DFT results

alpha-MoB<sub>2</sub> by r2SCAN → unit cell volume 26.20 Å³, number of formula units Z 1
VNICl<sub>3</sub> (P-1, triclinic) by r2SCAN+U+rVV10 → unit cell volume (Z = 2) 309.1 Å³
K<sub>3</sub>Cu<sub>3</sub>As<sub>2</sub> (R-3m, rhombohedral) by PBEsol → cell volume (hexagonal axes, Z = 3) 571.1 Å³
CdMnGeO<sub>4</sub> (Pnma, orthorhombic) by r2SCAN+U+rVV10 → cell volume V (Z = 4) 343.6 Å³, volume per atom 12.27 Å³
Y<sub>2</sub>Ti<sub>3</sub>N<sub>6</sub> (C2/m, monoclinic) by r2SCAN → unit cell volume (Z = 2) 267.5 Å³
α-WC by r2SCAN → unit cell volume 20.82 Å³, number of atoms in the cell 2
Ba2NbZrO6 (P4/mmm) by PBE → unit cell volume 146.5 Å³, number of atoms in the cell 10, volume per atom 14.65 Å³
Ta<sub>6</sub>CN<sub>5</sub> (P-6m2, hexagonal) by SOGGA → volume of the unit cell 128.2 Å³, number of atoms in the cell 12, volume per atom 10.68 Å³
Pt<sub>2</sub>GeSi (P4mm, tetragonal) by MS2 → conventional cell volume 59.78 Å³, number of formula units Z 1
ordered Sn<sub>0.1875</sub>Ge<sub>0.75</sub>Si<sub>0.0625</sub> (P3m1, trigonal) by PBEsol → volume of the conventional unit cell (16 atoms) 395.4 Å³
CsKGeCl<sub>6</sub> (F-43m, cubic) by r2SCAN → cell volume V (Z = 4) 1027 Å³
GaAl<sub>2</sub>P<sub>3</sub> (P3m1, trigonal) by GFN1-xTB (tight binding) → volume of the conventional unit cell 130.6 Å³, number of atoms in the cell 6, volume per atom 21.77 Å³
ordered RbTe<sub>0.5</sub>Se<sub>1.5</sub> (P2<sub>1</sub>/c, monoclinic) by r2SCAN+rVV10 → unit cell volume 859.7 Å³, number of atoms in the cell 24
MgCo<sub>3</sub>O<sub>4</sub> (C2/m, monoclinic) by PET-OMat-S (machine-learned potential) (remark: not the ground state) → unit-cell volume (16 atoms) 157.0 Å³
TiCuZnGa (Pmmm, orthorhombic) by r2SCAN → unit cell volume (4 atoms) 56.61 Å³, volume per atom 14.15 Å³
LaY<sub>2</sub>CuO<sub>6</sub> (Pm, monoclinic) by r2SCAN → cell volume 134.3 Å³, number of atoms in the cell 10
Cu<sub>2</sub>OI (I-42d, tetragonal) by r2SCAN → unit-cell volume (Z = 4) 286.1 Å³
Sc<sub>2</sub>TcCu (Fm-3m, cubic) by r2SCAN+rVV10 → cell volume V 264.8 Å³, number of formula units Z 4
Ti<sub>6</sub>W<sub>3</sub>Co<sub>2</sub>Ni (Cmmm, orthorhombic) by PET-OMat-S (machine-learned potential) → unit cell volume 353.3 Å³, number of formula units Z 2, volume per atom 14.72 Å³
orthorhombic TbMnO<sub>3</sub> by PBE+D3 → conventional cell volume 227.0 Å³, number of atoms in the cell 20, volume per atom 11.35 Å³
ScY<sub>2</sub>LuO<sub>6</sub> (P3m1, trigonal) by PBEsol → unit-cell volume 124.7 Å³, number of formula units Z 1, volume per atom 12.47 Å³
BiTeSe (C2/m, monoclinic) by r2SCAN+rVV10 → volume of the unit cell (12 atoms) 382.7 Å³
Au3NbSe3Te (R3m) by WC → volume of the unit cell (hexagonal axes) 668.2 Å³, number of atoms in the cell 24
Lu<sub>2</sub>C<sub>2</sub>N<sub>4</sub>O (C2/c, monoclinic) by HSE06 → unit-cell volume (36 atoms) 409.1 Å³, volume per atom 11.36 Å³